Computed values

r2SCAN+rVV10 gives cubic CdF2(111) covered by hexagonal Co(0001), fit 2 a shortest distance across of 2.06 Å and an interface dipole of -0.0748 eV.
r2SCAN+rVV10 gives monoclinic NiPS3(001) covered by orthorhombic BaAg2(011) a shortest distance across of 3.14 Å and an interface dipole of -2.47 eV.
r2SCAN+rVV10 gives orthorhombic NdRhO3(100) covered by cubic ZrW2(110) a shortest distance across of 1.96 Å and an interface dipole of -1.41 eV.
r2SCAN+rVV10 gives cubic LiZnN(110) covered by cubic C(110) a shortest distance across of 1.36 Å.